DFT results

Ti4CoAu3 [P4/mmm, no. 123]
functional: r2SCAN
remark: doubtful; another spin order may be lower
net moment per formula unit: 3.96 μB